Computed values

Q: What does r2SCAN shifted to the HSE06 gap with spin–orbit coupling give for BiLiSeS [R3m, rhombohedral]?
A: The refractive index in the long-wavelength limit is 3.44, the ε_∞ is 11.8, the n at 589 nm is 4.16, the long-wavelength birefringence is 0.197, the birefringence value (Δn) at λ = 589 nm is 0.418 and the photon energy hν at the 1 per micron onset of direct absorption is 1.20 eV.

Task: estimate the DFT-r2SCAN result for Hf₃PaLi₄S₈ [R3̄m, rhombohedral].
Answer: Pa 6d electron count per atom (filled states) 2.9, Pa 5f electron count per atom (filled states) 1.8, band center ε_5f − E_F of occupied Pa states -1.70 eV, Hf 5d electron count per atom (filled states) 2.9, S 3p electron count per atom (filled states) 4.7 and band center ε_3p − E_F of occupied S states -4.72 eV